1. NiTiZr in P4/nmm, #129: DFT (r2SCAN) lowest optical phonon frequency at Γ (imaginary shown as negative) 66.09 cm-1
2. Mo3TaTe8 in Imm2, #44: DFT (r2SCAN) D(E) averaged from about 0.4 eV below to about 0.4 eV above E_F 0.345 states/eV per atom
3. hexagonal La2O2S in P-3m1: LAK calculated E_g^dir 3.72 eV
4. chalcopyrite SnZnN2: PET-OMat-S (machine-learned potential) ΔE_f -0.02 eV per atom
5. Rb2Ba3Cu2Sb2S10 in C2/m: r²SCAN with spin–orbit coupling (remark: The undoped crystal's own electrons and holes change the coefficient by 10 μV/K or more up to 10¹⁸ per cm³ at 900 K, and the second set's often at heavier doping and lower temperature too. Those values hang on the gap, and on giving electrons and holes the same relaxation time. r2SCAN usually makes a gap too narrow) intrinsic S at T = 900 K (DOS scattering model) -426 μV K⁻¹
6. Ta2WTe6 in C2/m: r²SCAN+rVV10 ω_p 1.44 eV, Fermi velocity v_F (rms) 2.82 ×10⁵ m/s, interconnect figure of merit ρλ 71.9 ×10⁻¹⁶ Ω m², smallest principal plasma frequency 0.89 eV, plasma frequency along the direction where it is highest 2.03 eV, ρλ product along the best axis 39.6 ×10⁻¹⁶ Ω m²
7. K3TmBi2S6 in C2/m: r²SCAN+rVV10 per-atom electron population of the occupied K(3p) states 6.0, occupied K 3p band center relative to the valence band maximum -13.06 eV, per-atom electron population of the occupied Tm(5d) states 1.8, per-atom electron population of the occupied Bi(6s) states 2.0, occupied Bi 6s band center relative to the valence band maximum -9.46 eV, per-atom electron population of the occupied Bi(6p) states 2.1
8. Sc4FePt3 in P4/mmm: DFT (r2SCAN) quadrupole asymmetry parameter for iron 0.00
9. trigonal hafnium disulfide (0001)/rhombohedral magnesium cyanamide (01-12): r²SCAN+rVV10 with HSE06 band edges valence band offset ΔE_v (positive if lower in the substrate) -0.99 eV, conduction band offset ΔE_c (positive if lower in the substrate) -4.17 eV
10. RuZnLa2O6 in R-3, #148: DFT (r2SCAN) zz component of the O electric-field-gradient tensor in its principal axis system 6.54 ×10²¹ V/m², quadrupole asymmetry parameter for oxygen 0.17, absolute value of eQV_zz/h at the oxygen nucleus 4.05 MHz, highest nuclear quadrupole resonance frequency of oxygen 1.21 MHz
11. CoFe3Zr2 in P63/mmc, #194: DFT (r2SCAN) volume 14.8 Å³/atom
12. ordered Hg0.2Zn0.8S0.6Se0.4 in I-4m2, #119: hybrid DFT (HSE06) calculated bandgap energy 1.91 eV
13. Ni2AuIn in Fm-3m: DFT (r2SCAN) L* (CIELAB colour) 73, CIE a* 5, b* value 3, chroma C* 6
14. orthorhombic MnLiO2: r²SCAN+U square root of the a-axis mean-square displacement of Li at 298 K 0.114 angstrom, square root of the b-axis mean-square displacement of Li at 298 K 0.183 angstrom, r.m.s. amplitude of thermal vibration of Li along the c-axis at T = 298 K 0.102 angstrom, square root of the a-axis mean-square displacement of Mn at 298 K 0.054 angstrom, square root of the b-axis mean-square displacement of Mn at 298 K 0.076 angstrom, r.m.s. amplitude of thermal vibration of Mn along the c-axis at T = 298 K 0.062 angstrom
15. zinc-blende GaAs, antisite gallium on the arsenic sublattice paired with a tin dopant on a gallium site (Ga_As–Sn_Ga): hybrid DFT (HSE06) (remark: Ga_As–Sn_Ga(+1) can rearrange into a lower defect; shallow levels aren't counted) highest stable charge state 1 e
16. C13H10N4O5 in C2, #5, P = 1.5 GPa: rVV10 (remark: doubtful) hole eff. mass (directional harmonic avg.) 2.638 mₑ